DFT results

We ran r²SCAN with HSE06 band edges on Cl on O's site in Y3O4Br (Cmcm) (site 4c at 0 0.57 0.25, in the growth that favours it most) (remark: further charges may be stable) and found that its formation energy with the Fermi level at midgap is -0.58 eV.
We ran r²SCAN with HSE06 band edges on a lithium vacancy (V(Li)) in Li6Ho(BO3)3 (P21/c, monoclinic) (4e site at (0.43, 0.0, 0.32), most favorable growth conditions for the defect) (remark: further charges may be stable) and found that its formation energy with the Fermi level at midgap is -0.48 eV.
We ran r²SCAN with HSE06 band edges on a zinc vacancy (V(Zn)) in Sr2Zn2As3 (C2/m, monoclinic) (Wyckoff position 4i (0.46, 0, 0.19), at the chemical potential limit that most favours the defect) (remark: further charges may be stable) and found that its formation energy with the Fermi level at midgap is 0.44 eV.
We ran r²SCAN+rVV10 with HSE06 band edges on interstitial Sb in GaAlSb2 (R3m) (in the growth that favours it most) and found that its formation energy with the Fermi level at midgap is 3.49 eV.
We ran r²SCAN with HSE06 band edges on cobalt substituting for barium (Co(Ba)) in Ba4B2ON4 (Cmce, orthorhombic) (8f site at (0, 0.19, 0.31), most favorable growth conditions for the defect) and found that its formation energy with the Fermi level at midgap is 3.01 eV.
We ran r²SCAN with HSE06 band edges on an aluminum vacancy (V(Al)) in rhombohedral LaAlO3 (defect formation energy minimized over growth conditions) (remark: further charges may be stable) and found that its formation energy with the Fermi level at midgap is 1.04 eV.
We ran r²SCAN+rVV10 with HSE06 band edges on a cesium vacancy (V(Cs)) in CsLiHgS2 (Cmme, orthorhombic) (defect formation energy minimized over growth conditions) (remark: further charges may be stable) and found that its formation energy with the Fermi level at midgap is 0.68 eV.
When fluorine substituting for oxygen (F(O)) in aragonite-type PbCO3 (defect on 8d at 0.09, 0.04, 0.82, under the growth conditions where it forms most easily) is calculated with r²SCAN with HSE06 band edges, the formation energy with the Fermi level at midgap is 1.12 eV.
We ran r²SCAN with HSE06 band edges on the hydrogen interstitial (H(i)) in Ga3Al2P3S3 (Pmm2, orthorhombic) (defect formation energy minimized over growth conditions) and found that its formation energy with the Fermi level at midgap is 1.04 eV.
We ran r²SCAN with HSE06 band edges on germanium substituting for boron (Ge(B)) in β-NaBH4 (P42/nmc, tetragonal) (Δμ from equilibrium with the host's decomposition products) and found that its formation energy with the Fermi level at midgap is 2.61 eV.
When nitrogen substituting for silicon (N(Si)) in orthorhombic Sr2Si (defect formation energy minimized over growth conditions) is calculated with r²SCAN with HSE06 band edges, the formation energy with the Fermi level at midgap is 0.99 eV.
When nitrogen substituting for selenium (N(Se)) in W2MoSe2S4 (P-6m2, hexagonal) (defect formation energy minimized over growth conditions) is calculated with r²SCAN+rVV10 with HSE06 band edges, the formation energy with the Fermi level at midgap is 1.08 eV.
When fluorine substituting for oxygen (F(O)) in ZrW2O8 (P213, cubic) (4a (0.48, 0.48, 0.48), allowed μi giving the lowest defect ΔHf) is calculated with r²SCAN with HSE06 band edges, the formation energy with the Fermi level at midgap is -0.37 eV.
We ran r²SCAN with HSE06 band edges on a boron vacancy (V(B)) in BaHf(BO3)2 (R-3c, rhombohedral) (defect formation energy minimized over growth conditions) (remark: further charges may be stable) and found that its formation energy with the Fermi level at midgap is 2.26 eV.
When oxygen substituting for phosphorus (O(P)) in CdSiAsP (Cc, monoclinic) (defect formation energy minimized over growth conditions) is calculated with r²SCAN with HSE06 band edges, the formation energy with the Fermi level at midgap is 2.22 eV.
We ran r²SCAN with HSE06 band edges on Sr on Cs's site in CsOH (Pnma) (in the growth that favours it most) and found that its formation energy with the Fermi level at midgap is 0.26 eV.
We ran r²SCAN with HSE06 band edges on carbon substituting for tantalum (C(Ta)) in B-Ta2O5 (defect formation energy minimized over growth conditions) and found that its formation energy with the Fermi level at midgap is 2.11 eV.
We ran r²SCAN+rVV10 with HSE06 band edges on fluorine substituting for tellurium (F(Te)) in NaPrTe2 (Fd-3m, cubic) (defect formation energy minimized over growth conditions) and found that its formation energy with the Fermi level at midgap is 0.43 eV.
We ran r²SCAN with HSE06 band edges on the hydrogen interstitial (H(i)) in Ru2HfSi (Fm-3m, cubic) (defect formation energy minimized over growth conditions) and found that its formation energy with the Fermi level at midgap is 2.23 eV.
We ran r²SCAN with HSE06 band edges on aluminum substituting for zinc (Al(Zn)) in ordered AgCd0.5Zn1.5GaS4 (P1, triclinic) (1a (0.99, 0.5, 0.76), allowed μi giving the lowest defect ΔHf) and found that its formation energy with the Fermi level at midgap is 0.10 eV.
When interstitial gallium (Ga(i)) in CaGa2Se4 (Fddd, orthorhombic) (defect formation energy minimized over growth conditions) is calculated with r²SCAN with HSE06 band edges (remark: further charges may be stable), the formation energy with the Fermi level at midgap is 1.52 eV.
We ran r²SCAN with HSE06 band edges on a gold vacancy (V(Au)) in AuGaS2 (Cc, monoclinic) (defect formation energy minimized over growth conditions) and found that its formation energy with the Fermi level at midgap is -0.21 eV.
When interstitial H in Ge2SeS (P21/m) (in the growth that favours it most) is calculated with r²SCAN+rVV10 with HSE06 band edges, the formation energy with the Fermi level at midgap is 1.61 eV.
When magnesium substituting for yttrium (Mg(Y)) in Y2Mo3O12 (Pba2, orthorhombic) (growth environment most conducive to this defect, lattice site 4c (0.19, 0.5, 0.47)) is calculated with r²SCAN with HSE06 band edges, the formation energy with the Fermi level at midgap is 1.44 eV.
When F on O's site in In(SeO3)(OH) (P-1) (site 2i at 0.35 0.88 0.31, in the growth that favours it most) is calculated with r²SCAN with HSE06 band edges (remark: further charges may be stable), the formation energy with the Fermi level at midgap is 0.68 eV.
We ran r²SCAN with HSE06 band edges on antimony substituting for germanium (Sb(Ge)) in Cu2HgGeSe2S2 (C2, monoclinic) (defect formation energy minimized over growth conditions) and found that its formation energy with the Fermi level at midgap is 0.97 eV.
We ran r²SCAN+rVV10 with HSE06 band edges on Tb on Mg's site in Mg4TeSe3 (R3m) (site 3a at 0 0 0.49, in the growth that favours it most) (remark: further charges may be stable) and found that its formation energy with the Fermi level at midgap is 0.70 eV.
We ran r²SCAN with HSE06 band edges on Rh vacancy in Sr6YRh(BO3)6 (R-3) (in the growth that favours it most) (remark: further charges may be stable) and found that its formation energy with the Fermi level at midgap is 1.14 eV.
When the hydrogen interstitial (H(i)) in Lu2Ti4O11 (C2/c, monoclinic) (defect formation energy minimized over growth conditions) is calculated with r²SCAN with HSE06 band edges (remark: further charges may be stable), the formation energy with the Fermi level at midgap is -0.19 eV.
When oxygen substituting for nitrogen (O(N)) in chalcopyrite BeSiN2 (defect formation energy minimized over growth conditions) is calculated with r²SCAN with HSE06 band edges, the formation energy with the Fermi level at midgap is 0.12 eV.
We ran r²SCAN+rVV10 with HSE06 band edges on the hydrogen interstitial (H(i)) in S2I2O11 (P21/c, monoclinic) (Δμ from equilibrium with the host's decomposition products) (remark: further charges may be stable) and found that its formation energy with the Fermi level at midgap is 0.62 eV.
When tin substituting for indium (Sn(In)) in CuZn2InSe4 (I-42m, tetragonal) (defect formation energy minimized over growth conditions) is calculated with r²SCAN with HSE06 band edges, the formation energy with the Fermi level at midgap is 0.35 eV.